Computed values

Within GFN1-xTB (tight binding), diamond-cubic Ge is found to have a unit cell volume of 195.1 Å³, a number of atoms in the cell of 8 and a volume per atom of 24.38 Å³.
Within PBEsol, Cu(HSO4)2 (space group #14) is found to have a unit cell volume of 292.2 Å³ and a number of atoms in the cell of 26.
Sr4PbPt4O11 (space group #2) was studied in r²SCAN, where its volume of the conventional unit cell equals 574.0 Å³, its number of formula units Z equals 2 and its volume per atom equals 14.35 Å³.
NaAlSn5 (space group #4) was studied in r²SCAN+rVV10, where its volume of the unit cell equals 442.0 Å³ and its number of atoms in the cell equals 14.
Within HSE06+D3, YIn2AsSe3 (space group #156) is found to have a unit cell volume of 192.8 Å³ and a number of atoms in the cell of 7.
Mg3Nb2Se8 (space group #12) was studied in PBEsol, where its cell volume V (Z = 2) equals 648.1 Å³ and its volume per atom equals 24.93 Å³.
double perovskite La2FeCrO6 (space group #14) was studied in r²SCAN+U, where its unit cell volume equals 240.4 Å³ and its number of formula units Z equals 2.
InGaAl2P4 (space group #156) was studied in MACE-MPA-0 (machine-learned potential), where its unit cell volume equals 178.0 Å³ and its number of atoms in the cell equals 8.
Within SCAN, ScRhCu4 (space group F-43m) is found to have a unit cell volume (24 atoms) of 315.1 Å³.
B8N7Sb (space group #42) was studied in LDA, where its conventional cell volume (Z = 4) equals 653.4 Å³.
Within r²SCAN+rVV10, Bi3O4Cl (space group C2/c) is found to have a cell volume V (Z = 4) of 592.3 Å³.
hcp Ag (space group #194) was studied in r²SCAN, where its unit cell volume (2 atoms) equals 34.75 Å³.